{"formula": "La0.65Y0.35NbO4", "sg": "C2/c", "case": "random alloy", "xc": "HSE", "calculated SOC-corrected band gap [eV]": 5.31, "calculated minimum direct band gap [eV]": 5.39, "calculated bowing constant of the band gap [eV]": 0.07}